DFT results

Formula; Space group; Method; Result
Pb2BiTaO6; Fm-3m, #225; MACE-MPA-0 (machine-learned potential); "volume of the unit cell 639.6 Å³; number of atoms in the cell 40"
BaMo2O6; P-1, #2; r2SCAN; "unit cell volume (Z = 8) 1079 Å³; volume per atom 14.98 Å³"
K2NaAuF6; Fm-3m, #225; PBEsol; "volume of the conventional unit cell 636.9 Å³; number of formula units Z 4"
Ta4Mo2C3; P3m1, #156; PBEsol; unit cell volume (9 atoms) 118.5 Å³